Simulation summary

Crystal  Space group  System  Functional  Remark  Result
monoclinic HfO2  -  missing hafnium atom (VHf)  PBE0  the host may rearrange around v_Hf(-1)  metastable trap level E_t − E_v (-1/-2) 2.49 eV
cubic Y2O3  Ia-3  F on O's site next to a vacancy of Y  DFT-HSE06  the host may rearrange around F_O–v_Y(+1)  metastable trap level E_t − E_v (+1/0) 1.84 eV; metastable trap depth E_c − E_t (+1/0) 3.82 eV
InGaZnO4  P2/m  Li on Zn's site next to a vacancy of In, an ordered alloy  DFT-r2SCAN  Li_Zn–v_In can rearrange into a lower defect  metastable trap level E_t − E_v (-2/-3) 0.63 eV
β-Si3N4  -  silicon-silicon pair (SiN–SiN)  DFT-HSE06  -  metastable trap level E_t − E_v (+2/+1) 1.54 eV; metastable trap depth E_c − E_t (+2/+1) 4.24 eV; metastable trap level E_t − E_v (+1/0) 0.86 eV; metastable trap depth E_c − E_t (+1/0) 4.91 eV; metastable trap level E_t − E_v (0/-1) 5.39 eV; metastable trap depth E_c − E_t (0/-1) 0.38 eV
monoclinic ZrO2  -  strontium-germanium pair (SrZr–GeZr)  DFT-r2SCAN  -  metastable trap level E_t − E_v (-1/-2) 0.83 eV; metastable trap level E_t − E_v (-2/-3) 3.87 eV; metastable trap level E_t − E_v (-3/-4) 3.25 eV
ordered Hf0.5Zr0.5O2  Pc  silicon-fluorine pair (SiHf–FO), ordered mixed crystal  DFT-r2SCAN  some electrons of F_O–Si_Hf(-5) may be the host's own; F_O–Si_Hf(-5) may not be converged  metastable trap level E_t − E_v (-4/-5) 4.67 eV